DFT results

Pd12GaBi3 (space group P4/mmm) was studied in r2SCAN, where its atomic volume equals 16.6 Å3/atom.